DFT results

Calculations on Ti3ZrLu4O14 (space group R-3m, No. 166) with MACE-MPA-0 (machine-learned potential) yield a unit cell volume (hexagonal axes) of 784.2 Å³ and a number of atoms in the cell of 66. With vdW-DF-cx, we obtain for SnPbAu2S5 (space group P3m1, No. 156) a unit cell volume (9 atoms) of 189.3 Å³. With r2SCAN+rVV10, we obtain for SrGeI4 (space group C2/m, No. 12) a unit cell volume of 485.8 Å³ and a number of formula units Z of 2. With OFR2, we obtain for Ru2LaSrGe2 (space group P4mm, No. 99) a unit cell volume (Z = 1) of 133.1 Å³. With HSE06, we obtain for MgBeSn2P2As2 (space group P1) a unit cell volume (8 atoms) of 187.3 Å³ and a volume per atom of 23.41 Å³. Calculations on Ag4Pt (space group R-3m, No. 166) with r²SCAN yield a unit cell volume (hexagonal axes, Z = 3) of 250.1 Å³ and a volume per atom of 16.67 Å³. With r²SCAN, we obtain for Ni7Hf3 (space group P-1, No. 2) a unit cell volume (20 atoms) of 266.0 Å³. With r²SCAN, we obtain for Co2Si3 (space group P-4c2, No. 116) a unit cell volume (20 atoms) of 237.5 Å³ and a volume per atom of 11.88 Å³.